Calculated properties

Q: What does MVS give for TiScBr6 (R-3)?
A: The magnetic moment is 0.12 μB per atom.